[r2SCAN+rVV10] Hg₂IF (P4̄2₁m, #113): unit cell volume (Z = 2) = 227.1 Å³
[r2SCAN+U] RbFeO₂ (P2₁2₁2₁, #19): unit-cell volume (16 atoms) = 269.9 Å³
[EAM (force field)] PtPd₃Ni₄ (I4/mmm, #139): unit cell volume = 206.8 Å³, number of formula units Z = 2
[GFN1-xTB (tight binding)] CGe7 (Pmm2): unit cell volume (Z = 1) = 169.0 Å³